Computed values

ZrHfN (space group P2/m) was studied in DFT (PBEsol), where its unit cell volume equals 93.30 Å³ and its number of atoms in the cell equals 6.
Within LAK, ZnTmCsTe3 (space group Cmcm) is found to have a unit cell volume of 902.6 Å³ and a number of formula units Z of 4.
Within HSE06 hybrid DFT, ZnMn4SSeTe3 (space group Cm) (remark: not the ground state) is found to have a unit cell volume (Z = 2) of 570.2 Å³ and a volume per atom of 28.51 Å³.
Within r2SCAN+rVV10, AlO(NO3) (space group Pca21) is found to have a unit cell volume of 251.0 Å³ and a number of atoms in the cell of 24.
cubic SrSnO3 (space group Pm-3m) was studied in DFT (PBE), where its unit cell volume equals 69.33 Å³ and its number of formula units Z equals 1.
PuSb (space group P4/mmm) was studied in r2SCAN+rVV10, where its unit cell volume (Z = 1) equals 54.18 Å³.
Within r2SCAN meta-GGA, rock-salt HgSe (space group Fm-3m) is found to have a unit cell volume (8 atoms) of 189.9 Å³ and a volume per atom of 23.74 Å³.
Within r2SCAN+U+rVV10, Fe8O15H6 (space group C2/m) is found to have a unit cell volume of 555.1 Å³ and a number of formula units Z of 2.
SnAuPt6 (space group P4/mmm) was studied in r2SCAN meta-GGA, where its unit cell volume (8 atoms) equals 128.2 Å³.
NaIr2O6 (space group P-31m) was studied in r2SCAN meta-GGA, where its unit cell volume (Z = 1) equals 116.8 Å³.
Within r2SCAN+rVV10, CuYSrS3 (space group Pnma) is found to have a unit cell volume of 515.8 Å³ and a number of atoms in the cell of 24.
Ca6ZrSe8 (space group Fm-3m) was studied in r2SCAN+D3(BJ)-ATM, where its unit cell volume equals 1606 Å³, its number of formula units Z equals 4 and its volume per atom equals 26.77 Å³.
GaP (space group P-6m2) was studied in rev-vdW-DF2, where its unit cell volume equals 93.19 Å³ and its number of atoms in the cell equals 4.
Within r2SCAN meta-GGA, AlB2P3 (space group P3m1) is found to have a unit cell volume (Z = 1) of 86.69 Å³ and a volume per atom of 14.45 Å³.
Within BLYP, Cd2SeTe (space group R3m) is found to have a unit cell volume (hexagonal axes) of 420.6 Å³ and a number of formula units Z of 3.
CuAu-ordered GaInSb2 (space group P-4m2) was studied in PBE+D3(BJ), where its unit cell volume equals 128.9 Å³ and its number of atoms in the cell equals 4.
Within r2SCAN meta-GGA, GaIrRuFe (space group F-43m) is found to have a unit cell volume (Z = 4) of 214.9 Å³.
rock-salt TiN (space group Fm-3m) was studied in r2SCAN meta-GGA, where its unit cell volume equals 75.84 Å³ and its number of formula units Z equals 4.
RhLaB (space group C2/m) was studied in r2SCAN meta-GGA, where its unit cell volume equals 205.7 Å³ and its number of atoms in the cell equals 12.
Within r2SCAN meta-GGA, CaPd5Se (space group P4/mmm) is found to have a unit cell volume (7 atoms) of 119.8 Å³.
Within DFT (PBEsol), PdNiSi2 (space group Pmn21) is found to have a unit cell volume of 107.1 Å³ and a number of formula units Z of 2.
Within PBE+rVV10L, wurtzite CdS (space group P6_3mc) is found to have a unit cell volume of 102.6 Å³, a number of formula units Z of 2 and a volume per atom of 25.65 Å³.
TiNbSi4 (space group Amm2) was studied in TM, where its unit cell volume (Z = 2) equals 170.6 Å³.
RuGa3 (space group P42/mnm) was studied in DFT (PBEsol), where its unit cell volume (16 atoms) equals 277.5 Å³.